Calculated properties

| Formula | Symmetry | Theory | Result |
|---|---|---|---|
| Na(HF)2F·H2O | No. 12 | r2SCAN+rVV10 | unit cell volume (Z = 4) 396.0 Å³ |
| Mg5CdS6 | P31m | HSE06 | unit cell volume 277.4 Å³; number of atoms in the cell 12 |
| hexagonal YAlO3 | P63/mmc | SevenNet-0 (machine-learned potential) | unit cell volume (Z = 2) 121.0 Å³ |
| Ga3NAs2 | No. 156 | PBE | unit cell volume (Z = 1) 120.4 Å³ |